PBE run on orthorhombic NiGe in Pnma finished: unit cell volume = 109.8 Å³, number of atoms in the cell = 8
SevenNet-l3i5 (machine-learned potential) run on LuGa2Al2 in I4/mmm finished: volume of the unit cell (10 atoms) = 188.6 Å³
PBEsol run on Na2SrCaMg2Si2N6 in C2 finished: unit cell volume = 352.8 Å³, number of formula units Z = 2, volume per atom = 12.60 Å³
PET-MAD-S 1.6 (machine-learned potential) run on orthorhombic Ag2GeS3 in Cmc2_1, no. 36 finished: unit cell volume = 536.7 Å³, number of formula units Z = 4
r2SCAN run on Au4Zn3 in I4/mmm finished: unit cell volume (Z = 2) = 227.9 Å³
PBEsol run on orthorhombic distrontium stannate in Fddd, no. 70 finished: unit cell volume (Z = 8) = 970.6 Å³, volume per atom = 17.33 Å³
MACE-MPA-0 (machine-learned potential) run on tetragonal Ni2ScGe2 in I4/mmm, no. 139 finished: volume of the unit cell (10 atoms) = 150.7 Å³
HSE06+D3(BJ) run on monoclinic germanium(II) telluride in P2_1, no. 4 finished: cell volume (Z = 2) = 114.4 Å³, volume per atom = 28.60 Å³
PBE+U run on monoclinic Gd3OSF5 in Pm, no. 6 finished: cell volume (20 atoms) = 300.0 Å³, volume per atom = 15.00 Å³
PBE run on triclinic BiNiO(AsO4) in P-1, no. 2 finished: volume of the unit cell (16 atoms) = 217.4 Å³
PBE run on monoclinic lutetium orthotantalate in P2_1/c, no. 14 finished: cell volume V (24 atoms) = 302.6 Å³, volume per atom = 12.61 Å³
PBE run on monoclinic Fe3Co2Pd5 in C2/m, no. 12 finished: unit cell volume = 272.9 Å³, number of formula units Z = 2